Calculated properties

crystal, space group, method, magnetic moment per formula unit [μB]
RbZnP, P6₃/mmc, r2SCAN+rVV10, 0.00